r2SCAN gives Mn4Au2CN (P-3m1) a DOS(EF) of 0.33 per eV per atom.
r2SCAN gives Ca3FeO5 (P63/mmc) a G of 68 GPa and a modulus of elasticity of 173 GPa.
PET-MAD-S 1.6 (machine-learned potential) predicts that galena (PbS) (Fm-3m) (-0.5% biaxial strain in the (110) plane) has a total energy per atom referenced to zero strain of 0.390 meV/atom and a mean in-plane normal stress in the tension-positive convention of -0.482 GPa.
LDA+SOC predicts that InAl4SbAs4 (R3m) has a theoretical Eg of 0.26 eV.
r2SCAN+rVV10 predicts that RuO2(110) deposited on La2SiO5(010) (remark: this method failed a lab check: work of separation) has an ideal work of separation (W_sep) of 0.94 J/m².
PBEsol predicts that hafnium cobalt nickel silicide (Hf4CoNi3Si4) (Pmm2) (with the lattice vectors of V4CoNi3Si4) has a mean density of states in a window of roughly ±0.4 eV centred on EF of 0.465 states/eV per atom.
r2SCAN predicts that batisite (Na2BaTi2Si4O14) (Ima2) has a distance between the nearest silicon and oxygen atoms of 1.60 Å, a distance between the nearest titanium and oxygen atoms of 1.71 Å, a distance between the nearest sodium and oxygen atoms of 2.30 Å and a distance between the nearest barium and oxygen atoms of 2.81 Å.
r2SCAN+U predicts that K2PuBr4Cl2 (C2/m) has a 3p orbital population per K atom (occupied states) of 6.0, a centre of gravity of the occupied K 3p states with respect to the top of the valence band of -12.10 eV, a 6d orbital population per Pu atom (occupied states) of 2.3, a 5f orbital population per Pu atom (occupied states) of 4.9, a centre of gravity of the occupied Pu 5f states with respect to the top of the valence band of -1.55 eV and a 4p orbital population per Br atom (occupied states) of 5.4.